Nd8MnGa7O24 in P-1 by r²SCAN+U (remark: 4f moments left out; the magnetic order is undecided) => total magnetic moment per formula unit 4.0 μ_B
GdIn13Se21 in P1 by r²SCAN+rVV10 (remark: the magnetic order is undecided) => total magnetic moment per formula unit 7.0 μ_B
tetragonal CoIr in P4mm, tetragonal by PBE (remark: another spin order may be lower) => total magnetic moment per formula unit 1.65 μ_B
RuIrSe4 in Pnma by r²SCAN+rVV10 => total magnetic moment per formula unit 0.00 μ_B